{"compound": "tetragonal CaIr5Sc4", "space_group": "P4/mmm, no. 123", "method": "DFT-r2SCAN", "λ_dip (reflectance) [nm]": 420, "reflectance at the dip [%]": 25}
{"compound": "tetragonal AsPt2Sc5", "space_group": "I4/mcm, no. 140", "method": "DFT-r2SCAN", "λ_dip (reflectance) [nm]": 440, "reflectance at the dip [%]": 34}
{"compound": "tetragonal Cu2Y2Zn", "space_group": "P4/mbm, no. 127", "method": "DFT-r2SCAN", "λ_dip (reflectance) [nm]": 440, "reflectance at the dip [%]": 40}
{"compound": "BiMg2IrO8", "space_group": "Cmmm", "method": "DFT-r2SCAN", "λ_dip (reflectance) [nm]": 480, "reflectance at the dip [%]": 21}
{"compound": "tetragonal IrNiSn4", "space_group": "P4/mmm, no. 123", "method": "DFT-r2SCAN", "λ_dip (reflectance) [nm]": 620, "reflectance at the dip [%]": 52}
{"compound": "cubic BiCLa3", "space_group": "Pm-3m, no. 221", "method": "r2SCAN+rVV10", "λ_dip (reflectance) [nm]": 570, "reflectance at the dip [%]": 25}
{"compound": "tetragonal FeO4Pt", "space_group": "I4_1md, no. 109", "method": "r2SCAN+U", "λ_dip (reflectance) [nm]": 670, "reflectance at the dip [%]": 20}
{"compound": "rhombohedral BaGa4Pt2Rh", "space_group": "R-3m, no. 166", "method": "DFT-r2SCAN", "λ_dip (reflectance) [nm]": 430, "reflectance at the dip [%]": 31}
{"compound": "tetragonal Ru2Si2Th", "space_group": "I4/mmm, no. 139", "method": "DFT-r2SCAN", "λ_dip (reflectance) [nm]": 400, "reflectance at the dip [%]": 38}
{"compound": "rhombohedral LaScTe2", "space_group": "R-3m, no. 166", "method": "r2SCAN+rVV10", "λ_dip (reflectance) [nm]": 530, "reflectance at the dip [%]": 12}
{"compound": "hexagonal Ba2Ni", "space_group": "P6_3mc, no. 186", "method": "r2SCAN+rVV10", "λ_dip (reflectance) [nm]": 400, "reflectance at the dip [%]": 48}
{"compound": "orthorhombic Sc3Si3Zn2", "space_group": "Cmcm, no. 63", "method": "DFT-r2SCAN", "λ_dip (reflectance) [nm]": 660, "reflectance at the dip [%]": 47}
{"compound": "orthorhombic NiTa2Te5", "space_group": "Cmcm, no. 63", "method": "r2SCAN+rVV10", "λ_dip (reflectance) [nm]": 400, "reflectance at the dip [%]": 33}
{"compound": "monoclinic PSc6Se5", "space_group": "C2/m, no. 12", "method": "DFT-r2SCAN", "λ_dip (reflectance) [nm]": 490, "reflectance at the dip [%]": 11}
{"compound": "hexagonal Mo2P3", "space_group": "P-6m2, no. 187", "method": "DFT-r2SCAN", "λ_dip (reflectance) [nm]": 530, "reflectance at the dip [%]": 41}
{"compound": "Ca2Pd3PtSb4", "space_group": "P-4m2", "method": "DFT-r2SCAN", "λ_dip (reflectance) [nm]": 500, "reflectance at the dip [%]": 32}
{"compound": "tetragonal Ir2LaTiZr", "space_group": "I-4m2, no. 119", "method": "DFT-r2SCAN", "λ_dip (reflectance) [nm]": 460, "reflectance at the dip [%]": 42}
{"compound": "Hf6RuAl2", "space_group": "P-62m", "method": "DFT-r2SCAN", "λ_dip (reflectance) [nm]": 580, "reflectance at the dip [%]": 46}
{"compound": "Sr4CuFe3O12", "space_group": "Im-3m", "method": "r2SCAN+U", "λ_dip (reflectance) [nm]": 610, "reflectance at the dip [%]": 17}
{"compound": "orthorhombic Au6La5Y", "space_group": "Immm, no. 71", "method": "DFT-r2SCAN", "λ_dip (reflectance) [nm]": 720, "reflectance at the dip [%]": 56}
{"compound": "SrScGa4", "space_group": "P6/mmm", "method": "DFT-r2SCAN", "λ_dip (reflectance) [nm]": 420, "reflectance at the dip [%]": 41}
{"compound": "tetragonal AuGeSb2", "space_group": "I-42d, no. 122", "method": "r2SCAN+rVV10", "λ_dip (reflectance) [nm]": 510, "reflectance at the dip [%]": 37}
{"compound": "tetragonal LaPdPtSi", "space_group": "P4/nmm, no. 129", "method": "DFT-r2SCAN", "λ_dip (reflectance) [nm]": 420, "reflectance at the dip [%]": 37}
{"compound": "orthorhombic Ag3GaSr2", "space_group": "Pmm2, no. 25", "method": "DFT-r2SCAN", "λ_dip (reflectance) [nm]": 670, "reflectance at the dip [%]": 57}
{"compound": "hexagonal Al3Nb2Ru", "space_group": "P6_3/mmc, no. 194", "method": "DFT-r2SCAN", "λ_dip (reflectance) [nm]": 500, "reflectance at the dip [%]": 50}
{"compound": "monoclinic BaLa2Se4Sr", "space_group": "P2/m, no. 10", "method": "r2SCAN+rVV10", "λ_dip (reflectance) [nm]": 510, "reflectance at the dip [%]": 7}
{"compound": "tetragonal CrFeRh2", "space_group": "I-4m2, no. 119", "method": "DFT-r2SCAN", "λ_dip (reflectance) [nm]": 520, "reflectance at the dip [%]": 59}
{"compound": "orthorhombic AlIrSr", "space_group": "Pbcm, no. 57", "method": "DFT-r2SCAN", "λ_dip (reflectance) [nm]": 670, "reflectance at the dip [%]": 49}
{"compound": "cubic AuYb", "space_group": "Pm-3m, no. 221", "method": "DFT-r2SCAN", "λ_dip (reflectance) [nm]": 460, "reflectance at the dip [%]": 29}
{"compound": "tetragonal BiIn4Te3", "space_group": "I4/mmm, no. 139", "method": "r2SCAN+rVV10", "λ_dip (reflectance) [nm]": 400, "reflectance at the dip [%]": 55}
{"compound": "LaAg2SnGe", "space_group": "I4mm", "method": "DFT-r2SCAN", "λ_dip (reflectance) [nm]": 700, "reflectance at the dip [%]": 46}
{"compound": "tetragonal ordered Hf1.5Zr0.5Ag", "space_group": "P4mm, no. 99", "method": "DFT-r2SCAN", "λ_dip (reflectance) [nm]": 600, "reflectance at the dip [%]": 51}